formula & symmetry & system & functional & result \\
\hline
Ba4In2Se2S5 & P4/mbm, No. 127 & at 300 K & r2SCAN+rVV10 & frequency at 50% cumulative lattice thermal conductivity for 100 nm grains 40 1/cm; frequency at 90% cumulative lattice thermal conductivity for 100 nm grains 99 1/cm \\
Sr2ScGaSe5 & Cmc21, No. 36 & at 600 K & r2SCAN+rVV10 & frequency at 50% cumulative lattice thermal conductivity for 100 nm grains 50 1/cm; frequency at 90% cumulative lattice thermal conductivity for 100 nm grains 133 1/cm \\
K2CoV2O7 & P-421m & at 300 K & r2SCAN+U & frequency at 50% cumulative lattice thermal conductivity for 100 nm grains 47 1/cm \\
LiYbP4O12 & C2/c, No. 15 & at 600 K & r²SCAN & frequency at 50% cumulative lattice thermal conductivity for 100 nm grains 61 1/cm; frequency at 90% cumulative lattice thermal conductivity for 100 nm grains 949 1/cm \\